compound	symmetry	system	method	remark	metastable E(+5/+4) - E_VBM [eV]	metastable E_CBM - E(+5/+4) [eV]
beta-Ga2O3	C2/m	Hf on Ga's site next to S on O's site	DFT-HSE06	Hf_Ga–S_O(+5) may not be converged; the host may rearrange around Hf_Ga–S_O(+5)	1.49	2.69